Ru1 Ta3 (space group P4/mmm, No. 123) / LAK / unit cell volume: 70.21 Å³ / number of formula units Z: 1 / volume per atom: 17.55 Å³
Si1 V5 (space group Cmmm, No. 65) / DFT-PBEsol / unit cell volume (12 atoms): 153.1 Å³ / volume per atom: 12.76 Å³
wurtzite gallium monophosphide / GFN1-xTB (tight binding) / unit cell volume (Z = 2): 90.12 Å³ / volume per atom: 22.53 Å³
Cu2MnSnTeSe3 (space group Cm) / DFT (LDA) / unit cell volume (Z = 2): 377.9 Å³
Li1 S2 W1 (space group P1̄, No. 2) / DFT-r2SCAN / unit cell volume (Z = 4): 249.8 Å³
Mo1 Nb1 W4 (space group C2/m, No. 12) / PET-OMAD-S (machine-learned potential) / unit cell volume: 190.9 Å³ / number of atoms in the cell: 12 / volume per atom: 15.91 Å³
Ag2 Co2 Cu1 Ni1 (space group C2/m, No. 12) / PET-OMat-S (machine-learned potential) / unit cell volume (24 atoms): 320.5 Å³
Ti2CGe MAX phase (space group P63/mmc) / DFT-PBE / unit cell volume (8 atoms): 107.8 Å³
C2 Mg1 N2 (space group P3̄m1, No. 164) / DFT-r2SCAN / unit cell volume (5 atoms): 77.65 Å³ / volume per atom: 15.53 Å³
Al1 H1 Si1 Sr1 (space group P3m1, No. 156) / DFT-HSE06 / unit cell volume (4 atoms): 75.96 Å³
xenotime holmium(III) phosphate / SCAN / unit cell volume (Z = 4): 279.4 Å³ / volume per atom: 11.64 Å³
MnSe (space group P63/mmc) / DFT-PBEsol / unit cell volume: 70.98 Å³ / number of atoms in the cell: 4